{"formula": "As4Se3", "sg": "R-3m", "xc": "rVV10", "unit cell volume (hexagonal axes, Z = 3) [Å³]": 503.3}
{"formula": "BeLiN", "sg": "P4/nmm", "xc": "r2SCAN meta-GGA", "unit cell volume (6 atoms) [Å³]": 42.90}
{"formula": "Pt2CoNi3", "sg": "Pm", "xc": "PET-OMat-S (machine-learned potential)", "unit cell volume (12 atoms) [Å³]": 151.1}
{"formula": "AlAuLu", "sg": "F-43m", "xc": "DFT (PBE)", "unit cell volume [Å³]": 276.9, "number of atoms in the cell": 12}
{"formula": "Ba3SrSn4O12", "sg": "Pmm2", "xc": "rigid-ion Morse (force field)", "remark": "doubtful", "unit cell volume [Å³]": 278.0, "number of atoms in the cell": 20, "volume per atom [Å³]": 13.90}
{"formula": "Ba3GeO5", "sg": "I4/mcm", "xc": "SevenNet-l3i5 (machine-learned potential)", "unit cell volume [Å³]": 650.2, "number of formula units Z": 4}
{"formula": "HfSiC2", "sg": "P63mc", "xc": "SevenNet-l3i5+D3(BJ) (machine-learned potential)", "unit cell volume [Å³]": 106.1, "number of formula units Z": 2, "volume per atom [Å³]": 13.27}
{"formula": "Pt6Mg2B", "sg": "Fm-3m", "xc": "DFT-LDA", "unit cell volume [Å³]": 512.5, "number of atoms in the cell": 36, "volume per atom [Å³]": 14.24}